Calculated properties

Within r²SCAN, Ti3WC4 (space group R-3m) is found to have a plasma frequency ω_p of 4.37 eV, a root-mean-square Fermi velocity of 5.76 ×10⁵ m/s, a ρ_0 × λ of 15.5 ×10⁻¹⁶ Ω m², a lowest Drude plasma frequency of 4.36 eV, a largest principal plasma frequency of 4.39 eV and a ρλ product along the best axis of 15.2 ×10⁻¹⁶ Ω m².

Sr3Ni6Si2P4 (space group Immm) was studied in r²SCAN, where its plasma frequency ω_p equals 3.58 eV, its root-mean-square Fermi velocity equals 3.85 ×10⁵ m/s, its ρ_0 × λ equals 15.4 ×10⁻¹⁶ Ω m², its lowest Drude plasma frequency equals 2.68 eV, its largest principal plasma frequency equals 4.74 eV and its ρλ product along the best axis equals 8.99 ×10⁻¹⁶ Ω m².

Within r²SCAN, ordered LaCu2Ge1.5Si0.5 (space group P-4m2) is found to have a plasma frequency ω_p of 4.24 eV, a root-mean-square Fermi velocity of 6.09 ×10⁵ m/s, a ρ_0 × λ of 17.7 ×10⁻¹⁶ Ω m², a lowest Drude plasma frequency of 3.77 eV, a largest principal plasma frequency of 4.46 eV and a ρλ product along the best axis of 15.7 ×10⁻¹⁶ Ω m².

Within r2SCAN+U, NiMn3Am4O12 (space group P-1) is found to have a plasma frequency ω_p of 0.22 eV, a root-mean-square Fermi velocity of 1.10 ×10⁵ m/s, a lowest Drude plasma frequency of 0.21 eV, a largest principal plasma frequency of 0.23 eV and a transport spin polarisation of -48 %.

V12PdSi3 (space group Pmmm) was studied in r²SCAN, where its plasma frequency ω_p equals 2.13 eV, its root-mean-square Fermi velocity equals 1.51 ×10⁵ m/s, its ρ_0 × λ equals 18.6 ×10⁻¹⁶ Ω m², its lowest Drude plasma frequency equals 2.04 eV, its largest principal plasma frequency equals 2.19 eV and its ρλ product along the best axis equals 18.2 ×10⁻¹⁶ Ω m².

Y3Cu2Si4 (space group C2/m) was studied in r²SCAN, where its plasma frequency ω_p equals 3.37 eV, its root-mean-square Fermi velocity equals 4.43 ×10⁵ m/s, its ρ_0 × λ equals 21.3 ×10⁻¹⁶ Ω m², its lowest Drude plasma frequency equals 2.64 eV, its largest principal plasma frequency equals 3.88 eV and its ρλ product along the best axis equals 17.6 ×10⁻¹⁶ Ω m².

Zr2ZnP (space group Amm2) was studied in r²SCAN, where its plasma frequency ω_p equals 3.69 eV, its root-mean-square Fermi velocity equals 3.98 ×10⁵ m/s, its ρ_0 × λ equals 15.6 ×10⁻¹⁶ Ω m², its lowest Drude plasma frequency equals 3.03 eV, its largest principal plasma frequency equals 4.53 eV and its ρλ product along the best axis equals 10.5 ×10⁻¹⁶ Ω m².

Within r²SCAN, BaPt2Si2 (space group C2/m) is found to have a plasma frequency ω_p of 3.29 eV, a root-mean-square Fermi velocity of 5.81 ×10⁵ m/s, a ρ_0 × λ of 27.2 ×10⁻¹⁶ Ω m², a lowest Drude plasma frequency of 3.11 eV, a largest principal plasma frequency of 3.56 eV and a ρλ product along the best axis of 25.7 ×10⁻¹⁶ Ω m².

La3Ir3Zn2 (space group Cmcm) was studied in r²SCAN, where its plasma frequency ω_p equals 2.66 eV, its root-mean-square Fermi velocity equals 3.35 ×10⁵ m/s, its ρ_0 × λ equals 24.6 ×10⁻¹⁶ Ω m², its lowest Drude plasma frequency equals 2.33 eV, its largest principal plasma frequency equals 3.20 eV and its ρλ product along the best axis equals 17.2 ×10⁻¹⁶ Ω m².

Within r²SCAN, NbV4W3 (space group Pmmm) is found to have a plasma frequency ω_p of 6.54 eV, a root-mean-square Fermi velocity of 4.74 ×10⁵ m/s, a ρ_0 × λ of 6.12 ×10⁻¹⁶ Ω m², a lowest Drude plasma frequency of 5.68 eV, a largest principal plasma frequency of 7.50 eV and a ρλ product along the best axis of 4.68 ×10⁻¹⁶ Ω m².

Within r²SCAN, Mn2Pd3CuIn2 (space group R3m) is found to have a plasma frequency ω_p of 6.12 eV, a root-mean-square Fermi velocity of 8.30 ×10⁵ m/s, a ρ_0 × λ of 11.7 ×10⁻¹⁶ Ω m², a lowest Drude plasma frequency of 5.55 eV, a largest principal plasma frequency of 6.39 eV and a ρλ product along the best axis of 10.8 ×10⁻¹⁶ Ω m².

MgTi2CoIr2Ga2 (space group P-4m2) was studied in r²SCAN, where its plasma frequency ω_p equals 2.37 eV, its root-mean-square Fermi velocity equals 2.57 ×10⁵ m/s, its ρ_0 × λ equals 24.2 ×10⁻¹⁶ Ω m², its lowest Drude plasma frequency equals 2.30 eV, its largest principal plasma frequency equals 2.40 eV and its ρλ product along the best axis equals 23.2 ×10⁻¹⁶ Ω m².

CeZn5 (space group P6/mmm) was studied in r²SCAN, where its plasma frequency ω_p equals 3.70 eV, its root-mean-square Fermi velocity equals 4.91 ×10⁵ m/s, its ρ_0 × λ equals 19.2 ×10⁻¹⁶ Ω m², its lowest Drude plasma frequency equals 3.32 eV, its largest principal plasma frequency equals 4.35 eV and its ρλ product along the best axis equals 14.0 ×10⁻¹⁶ Ω m².

La2MnZnC (space group P4/mmm) was studied in r²SCAN, where its plasma frequency ω_p equals 2.54 eV, its root-mean-square Fermi velocity equals 2.71 ×10⁵ m/s, its ρ_0 × λ equals 22.6 ×10⁻¹⁶ Ω m², its lowest Drude plasma frequency equals 1.89 eV, its largest principal plasma frequency equals 2.80 eV and its ρλ product along the best axis equals 18.9 ×10⁻¹⁶ Ω m².

MnRh2Ir (space group P4/mmm) was studied in r²SCAN, where its plasma frequency ω_p equals 5.01 eV, its root-mean-square Fermi velocity equals 3.74 ×10⁵ m/s, its ρ_0 × λ equals 7.97 ×10⁻¹⁶ Ω m², its lowest Drude plasma frequency equals 4.57 eV, its largest principal plasma frequency equals 5.21 eV and its ρλ product along the best axis equals 7.48 ×10⁻¹⁶ Ω m².

Within r²SCAN, SmRh3B (space group Pm-3m) is found to have a plasma frequency ω_p of 3.65 eV, a root-mean-square Fermi velocity of 3.65 ×10⁵ m/s, a ρ_0 × λ of 15.8 ×10⁻¹⁶ Ω m² and a transport spin polarisation of -32 %.

Y6Co2Te (space group Immm) was studied in r²SCAN, where its plasma frequency ω_p equals 1.32 eV, its root-mean-square Fermi velocity equals 1.86 ×10⁵ m/s, its ρ_0 × λ equals 57.6 ×10⁻¹⁶ Ω m², its lowest Drude plasma frequency equals 1.20 eV, its largest principal plasma frequency equals 1.45 eV and its ρλ product along the best axis equals 47.5 ×10⁻¹⁶ Ω m².

V4Mn3Ga (space group Pmmm) was studied in r²SCAN, where its plasma frequency ω_p equals 3.75 eV, its root-mean-square Fermi velocity equals 3.49 ×10⁵ m/s, its ρ_0 × λ equals 14.3 ×10⁻¹⁶ Ω m², its lowest Drude plasma frequency equals 3.17 eV, its largest principal plasma frequency equals 4.30 eV and its ρλ product along the best axis equals 10.8 ×10⁻¹⁶ Ω m².

HfFe4Zn (space group F-43m) was studied in r²SCAN, where its plasma frequency ω_p equals 3.66 eV, its root-mean-square Fermi velocity equals 2.18 ×10⁵ m/s, its ρ_0 × λ equals 11.1 ×10⁻¹⁶ Ω m² and its transport spin polarisation equals 46 %.

Within r²SCAN, Mg6ZnSb (space group Amm2) is found to have a plasma frequency ω_p of 4.51 eV, a root-mean-square Fermi velocity of 7.36 ×10⁵ m/s, a ρ_0 × λ of 18.8 ×10⁻¹⁶ Ω m², a lowest Drude plasma frequency of 3.77 eV, a largest principal plasma frequency of 5.11 eV and a ρλ product along the best axis of 15.1 ×10⁻¹⁶ Ω m².

RbAmSe4 (space group P4/nbm) was studied in r2SCAN+rVV10, where its plasma frequency ω_p equals 0.86 eV, its root-mean-square Fermi velocity equals 1.85 ×10⁵ m/s, its ρ_0 × λ equals 146 ×10⁻¹⁶ Ω m², its lowest Drude plasma frequency equals 0.10 eV, its largest principal plasma frequency equals 1.05 eV and its ρλ product along the best axis equals 98.2 ×10⁻¹⁶ Ω m².

Within r²SCAN, SrGaGe3 (space group P21/m) is found to have a plasma frequency ω_p of 3.25 eV, a root-mean-square Fermi velocity of 5.65 ×10⁵ m/s, a ρ_0 × λ of 28.5 ×10⁻¹⁶ Ω m², a lowest Drude plasma frequency of 2.77 eV, a largest principal plasma frequency of 3.72 eV and a ρλ product along the best axis of 22.4 ×10⁻¹⁶ Ω m².

Within r²SCAN, Ni7InAs2 (space group I4/mmm) is found to have a plasma frequency ω_p of 3.81 eV, a root-mean-square Fermi velocity of 3.59 ×10⁵ m/s, a ρ_0 × λ of 14.7 ×10⁻¹⁶ Ω m², a lowest Drude plasma frequency of 3.70 eV, a largest principal plasma frequency of 3.87 eV and a ρλ product along the best axis of 13.7 ×10⁻¹⁶ Ω m².

Within r2SCAN+rVV10, Sr2YScSe4 (space group P2/m) is found to have a plasma frequency ω_p of 3.80 eV, a root-mean-square Fermi velocity of 5.63 ×10⁵ m/s, a ρ_0 × λ of 20.2 ×10⁻¹⁶ Ω m², a lowest Drude plasma frequency of 3.22 eV, a largest principal plasma frequency of 4.12 eV and a ρλ product along the best axis of 17.5 ×10⁻¹⁶ Ω m².

Within r²SCAN, V2Mo2Al3 (space group R-3m) is found to have a plasma frequency ω_p of 3.26 eV, a root-mean-square Fermi velocity of 2.55 ×10⁵ m/s, a ρ_0 × λ of 13.5 ×10⁻¹⁶ Ω m², a lowest Drude plasma frequency of 2.65 eV, a largest principal plasma frequency of 3.53 eV and a ρλ product along the best axis of 11.3 ×10⁻¹⁶ Ω m².

Within r²SCAN, La3Ga4Si4 (space group C2/m) is found to have a plasma frequency ω_p of 4.24 eV, a root-mean-square Fermi velocity of 6.46 ×10⁵ m/s, a ρ_0 × λ of 20.0 ×10⁻¹⁶ Ω m², a lowest Drude plasma frequency of 2.52 eV, a largest principal plasma frequency of 4.88 eV and a ρλ product along the best axis of 15.4 ×10⁻¹⁶ Ω m².

Co3RhTe8 (space group C2/m) was studied in r2SCAN+rVV10, where its plasma frequency ω_p equals 4.04 eV, its root-mean-square Fermi velocity equals 5.75 ×10⁵ m/s, its ρ_0 × λ equals 18.5 ×10⁻¹⁶ Ω m², its lowest Drude plasma frequency equals 3.05 eV, its largest principal plasma frequency equals 4.60 eV and its ρλ product along the best axis equals 14.5 ×10⁻¹⁶ Ω m².

Y2RuZn (space group P4/mmm) was studied in r²SCAN, where its plasma frequency ω_p equals 5.18 eV, its root-mean-square Fermi velocity equals 5.80 ×10⁵ m/s, its ρ_0 × λ equals 11.1 ×10⁻¹⁶ Ω m², its lowest Drude plasma frequency equals 5.15 eV, its largest principal plasma frequency equals 5.24 eV and its ρλ product along the best axis equals 10.8 ×10⁻¹⁶ Ω m².

FeBi2 (space group I4/mcm) was studied in r²SCAN, where its plasma frequency ω_p equals 2.92 eV, its root-mean-square Fermi velocity equals 4.03 ×10⁵ m/s, its ρ_0 × λ equals 25.6 ×10⁻¹⁶ Ω m², its lowest Drude plasma frequency equals 2.89 eV, its largest principal plasma frequency equals 2.97 eV and its ρλ product along the best axis equals 23.8 ×10⁻¹⁶ Ω m².

PdAgZn2 (space group Fm-3m) was studied in r²SCAN, where its plasma frequency ω_p equals 9.01 eV, its root-mean-square Fermi velocity equals 12.5 ×10⁵ m/s and its ρ_0 × λ equals 7.63 ×10⁻¹⁶ Ω m².

Within r²SCAN, MnPu2N2Te2 (space group C2/m) is found to have a plasma frequency ω_p of 0.65 eV, a root-mean-square Fermi velocity of 0.96 ×10⁵ m/s, a ρ_0 × λ of 136 ×10⁻¹⁶ Ω m², a lowest Drude plasma frequency of 0.41 eV, a largest principal plasma frequency of 0.78 eV and a ρλ product along the best axis of 90.6 ×10⁻¹⁶ Ω m².

Within r²SCAN, EuZn2Sn2 (space group P21/m) is found to have a plasma frequency ω_p of 3.49 eV, a root-mean-square Fermi velocity of 7.82 ×10⁵ m/s, a ρ_0 × λ of 35.3 ×10⁻¹⁶ Ω m², a lowest Drude plasma frequency of 1.20 eV, a largest principal plasma frequency of 4.64 eV and a ρλ product along the best axis of 22.3 ×10⁻¹⁶ Ω m².